DFT results

Q: What does a search for surface states (r2SCAN) give for Ba3Lu4O9 (R3) (remark: a learned potential puts a cut that couldn't be used 0.43 J/m² lower)?
A: The calculated in-gap extent of unoccupied surface states below the bulk CBM is 0.53 eV, the calculated in-gap extent of occupied surface states above the bulk VBM is 0.22 eV and the calculated part of the energy gap Eg taken up by surface states is 0.75 eV.